Calculated properties

a-Co65Nb20Si15 | DFT (r2SCAN) (remark: a learned potential made the glass; this method failed its lab check) | vibrational thermal conductivity at 300 K: 0.79 W/(m K)
a-Mo55Ni17Co11B17 | DFT (r2SCAN) (remark: a learned potential made the glass; this method failed its lab check) | vibrational thermal conductivity at 300 K: 0.77 W/(m K)